## Ra2Cu2PuSe5 (space group C2/m)
r2SCAN+rVV10 results
energy above the hull (EAH): 0.0 meV per atom
energy of cohesion: 4.41 eV atom⁻¹
calculated density: 7.53 g cm⁻³
SOC-corrected formation energy: -1.526 eV atom⁻¹

## Li3CoGa3O8 (space group R-3m)
r2SCAN+U results
energy above the hull (EAH): 53 meV per atom
calculated density: 5.00 g cm⁻³

## BiCr$_2$O$_6$Sr (space group P1)
r2SCAN+U results
energy above the hull (EAH): 40 meV per atom
calculated density: 7.10 g cm⁻³
SOC-corrected formation energy: -2.192 eV atom⁻¹

## AsBaRbS$_4$ (space group P2$_1$/m)
r2SCAN+rVV10 results
energy above the hull (EAH): 0.0 meV per atom
energy of cohesion: 3.88 eV atom⁻¹
calculated density: 3.48 g cm⁻³

## H$_2$HoI$_4$La (space group P$\bar{6}$m2)
r2SCAN+rVV10 results
remark: 4f levels left out
energy above the hull (EAH): 17 meV per atom
calculated density: 6.04 g cm⁻³
SOC-corrected formation energy: -1.418 eV atom⁻¹

## CaNi2(AsO4)2 (space group R-3)
r2SCAN+U results
energy above the hull (EAH): 61 meV per atom
calculated density: 4.83 g cm⁻³

## CsK$_2$O$_6$Rb$_2$Re (space group C2/m)
r2SCAN meta-GGA results
energy above the hull (EAH): 9 meV per atom
energy of cohesion: 4.17 eV atom⁻¹
calculated density: 5.01 g cm⁻³
SOC-corrected formation energy: -1.789 eV atom⁻¹

## GaNOZn (space group Pmc2$_1$)
r2SCAN meta-GGA results
energy above the hull (EAH): 76 meV per atom
energy of cohesion: 4.06 eV atom⁻¹
calculated density: 5.86 g cm⁻³

## Ca$_3$Mo$_2$O$_7$ (space group Cc)
r2SCAN+U results
energy above the hull (EAH): 10 meV per atom
calculated density: 4.62 g cm⁻³

## Cd$_2$IP$_3$ (space group C2/c)
r2SCAN meta-GGA results
energy above the hull (EAH): 4 meV per atom
energy of cohesion: 2.59 eV atom⁻¹
calculated density: 5.07 g cm⁻³
SOC-corrected formation energy: -0.326 eV atom⁻¹

## ordered Hg$_{0.5}$Cd$_{0.5}$Te (space group Pnma)
r2SCAN+rVV10 results
energy above the hull (EAH): 126 meV per atom
energy of cohesion: 1.98 eV atom⁻¹
calculated density: 5.89 g cm⁻³
SOC-corrected formation energy: -0.216 eV atom⁻¹

## KCe2CuS4 (space group Cmcm)
r2SCAN meta-GGA results
energy above the hull (EAH): 0.0 meV per atom
energy of cohesion: 4.97 eV atom⁻¹
calculated density: 4.20 g cm⁻³

## C$_{15}$H$_{12}$MoN$_2$O$_6$ (space group P$\bar{1}$)
r2SCAN+rVV10 results
energy above the hull (EAH): 258 meV per atom
energy of cohesion: 5.25 eV atom⁻¹
calculated density: 1.92 g cm⁻³

## CrGeNO (space group Pmc2$_1$)
r2SCAN meta-GGA results
energy above the hull (EAH): 659 meV per atom
energy of cohesion: 4.30 eV atom⁻¹
calculated density: 5.37 g cm⁻³

## elpasolite K2LiScF6 (space group Fm-3m)
r2SCAN meta-GGA results
energy above the hull (EAH): 0.0 meV per atom
energy of cohesion: 4.87 eV atom⁻¹
calculated density: 3.03 g cm⁻³

## Cs2Ca2NpS6 (space group C2/m)
r2SCAN+rVV10 results
energy above the hull (EAH): 90 meV per atom
energy of cohesion: 4.45 eV atom⁻¹
calculated density: 3.80 g cm⁻³
SOC-corrected formation energy: -1.798 eV atom⁻¹